formula  symmetry  case  method  remark  result
Pb₂ZrTiO₆ (PZT 50/50)  R3m, no. 160  -  r2SCAN  -  calculated energy gap of the non-polar reference 2.75 eV
Ba3Al2N4  Pnna  at 300 K  r2SCAN  -  frequency below which phonons contribute 50% of κL in 100 nm grains 228 cm^-1; frequency below which phonons contribute 90% of κL in 100 nm grains 440 cm^-1
LaAu₂GeSi  I4mm, no. 107  -  r2SCAN  metallic, and in good metals electrons carry most of the heat  Pugh ratio (K/G) 2.28; longitudinal speed of sound 4.03 km/s; transverse sound velocity 2.12 km/s; average elastic wave velocity vm 2.37 km/s; θD 259 K; theoretical minimum κL 0.62 W/m-K
Li₂Sr₆Cr₂ON₈  P1̄, no. 2  holes  HSE06+SOC  -  thermopower S with 1e+18 carriers/cm³ at 900 K 793 uV/K; thermopower S with 1e+19 carriers/cm³ at 900 K 595 uV/K; thermopower S with 1e+20 carriers/cm³ at 900 K 397 uV/K; thermopower S with 1e+21 carriers/cm³ at 900 K 199 uV/K
In₂Te₂Se  Cc, no. 9  -  r2SCAN+SOC  -  thermopower of the undoped material at 600 K assuming DOS-proportional scattering -954 uV/K; thermopower of the undoped material at 900 K assuming DOS-proportional scattering -636 uV/K
Cu₂GaTeSe₂  Cc, no. 9  -  r2SCAN  -  (ρλ)_max (worst transport axis) 35.5 ×10⁻¹⁶ Ω m²
BaGeWO₆  P3̄1c, no. 163  -  r2SCAN  -  average volume of barium atoms by Bader partitioning 25.6 Å^3; average volume of germanium atoms by Bader partitioning 6.2 Å^3; average volume of tungsten atoms by Bader partitioning 8.8 Å^3; average volume of oxygen atoms by Bader partitioning 15.1 Å^3
SrBiO2Br  Cmcm  Li on Sr's site  r2SCAN with HSE06 band edges  further charges may be stable  transition level (-1/+1) above Ev 0.21 eV; transition level (-1/+1) below Ec 4.05 eV
CaGeTe₂  R3̄m, no. 166  -  PET-MAD-S 1.6 (machine-learned potential)  -  mean atomic volume 30.0 A^3/atom
Er2O2Te  C2/c  (201) surface  r2SCAN  -  surface energy σ 0.90 J/m2
NaGe₃P₃  Pmc2₁, no. 26  at 600 K  r2SCAN  -  median free path of the heat carriers 12 nm; median vg of heat-carrying phonons 2.3 km/s; median phonon scattering time for heat-carrying modes 5.0 ps
CaIr₂O₆  P3̄1m, no. 162  -  HSE06  -  calculated VBM–CBM gap 1.46 eV
Ir₄CoPtNi₂  P4̄m2, no. 115  1 + 1 superlattice  AM05  doubtful: it includes the strain energy of another functional's geometry  E_f 0.01 eV atom⁻¹
Mg2Ag7Sn2Sb  Cmmm  -  r2SCAN  -  imaginary part of the dielectric constant due to interband transitions at 3 eV 11; imaginary part of the dielectric constant due to interband transitions at 5 eV 4.3
Sr₂CoC₄  P1̄, no. 2  -  r2SCAN  -  net spin moment 0.00 μB per atom
SrCa₃GeSi₃  Pmm2, no. 25  -  r2SCAN  -  orbital-resolved DOS at EF for Sr 4d (eV⁻¹ per Sr atom) 0.47; orbital-resolved DOS at EF for Ca 3d (eV⁻¹ per Ca atom) 0.38; orbital-resolved DOS at EF for Ge 4s (eV⁻¹ per Ge atom) 0.028; orbital-resolved DOS at EF for Ge 4p (eV⁻¹ per Ge atom) 0.17; orbital-resolved DOS at EF for Si 3p (eV⁻¹ per Si atom) 0.19
La₄Bi₂O₉  P1, no. 1  Mg in an interstitial position (Mgᵢ)  r2SCAN, against HSE06's band edges  -  defect donor level below the conduction band edge 1.21 eV; deepest defect transition level, from the nearer of the VBM and CBM 1.78 eV
Y2RuSi2  P4/mbm  -  r2SCAN  -  E_f -0.81 eV atom⁻¹
C₁₂H₁₆Br₂CuN₄O₄  P2₁/c, no. 14  -  r2SCAN+rVV10 shifted to the HSE06 gap  -  n(589 nm) at 14° from c 1.53; refractive index for 589 nm light polarised parallel to the b-axis 1.80; real part of the refractive index at 589 nm with the electric field 35° off the a axis 1.81
LiHfCoGe  F4̄3m, no. 216  -  MACE-MPA-0 (machine-learned potential)  -  mean atomic volume 13.4 A^3/atom
Ba₂PtAu₂  C2/m, no. 12  -  r2SCAN  -  reflectivity for light of wavelength 450 nm 38 %; reflectivity for light of wavelength 550 nm 40 %; reflectivity for light of wavelength 633 nm 40 %; reflectivity for light of wavelength 650 nm 40 %
Au₂Cu₂SnBi  I4mm, no. 107  (100) facet, 8.4 Å film  HSE06  doubtful: it includes the strain energy of another functional's geometry  surface energy σ 0.75 J/m2
YFeGa2  Cmmm  -  r2SCAN  -  net spin moment 0.00 μB per atom
Cs₃CuZn₂F₉  C2/m, no. 12  -  r2SCAN+U  -  E_f -2.62 eV atom⁻¹